With r2SCAN+rVV10, we obtain for a La2Si2O7(001)/RbErO2(10-11) junction a work per unit area to separate the interface into two free surfaces of 1.27 J m⁻² and a shortest nearest-neighbor distance across the interface of 2.27 Å.
With r2SCAN+rVV10, we obtain for a MgCN2(01-12)/Sm2O2Se(01-11) junction a work per unit area to separate the interface into two free surfaces of 0.60 J m⁻², a shortest nearest-neighbor distance across the interface of 2.02 Å and an interfacial dipole of -0.35 eV.
With r2SCAN+rVV10, we obtain for a LaS(100)/V(100) junction a work per unit area to separate the interface into two free surfaces of 1.99 J m⁻², a shortest nearest-neighbor distance across the interface of 2.49 Å and a CPD of -1.75 eV.
Calculations on Pd(001) on CaCO3(10−14) (calcite structure) with r2SCAN+rVV10 (remark: this method failed a lab check: a work of adhesion's change between two substrates) yield a reversible work per unit area to separate the interface into two free surfaces of 0.750 J m⁻², a min(W_sep, 2γ_metal) of 0.748 J m⁻² and a Young–Dupré contact angle of 130 deg.
Calculations on a ScAl3(110)/Cu2GeSe3(010) junction with r2SCAN+rVV10 (remark: this method failed a lab check: work of separation) yield a work per unit area to separate the interface into two free surfaces of 1.89 J m⁻².
With r2SCAN+rVV10, we obtain for a cubic BN(111)B/Ca2AsI(0001) junction a work per unit area to separate the interface into two free surfaces of 0.37 J m⁻², a shortest nearest-neighbor distance across the interface of 2.35 Å and an interfacial dipole of 1.20 eV.
Calculations on an Ag2F(01-11)/Zn2V2O7(110) junction with r2SCAN+rVV10 (remark: this method failed a lab check: work of separation) yield a work per unit area to separate the interface into two free surfaces of 0.93 J m⁻².
Calculations on an AlB2-type YSi2(11-20)/Cu3AsS4(010) junction with r2SCAN+rVV10 (remark: this method failed a lab check: work of separation) yield a work per unit area to separate the interface into two free surfaces of 1.52 J m⁻².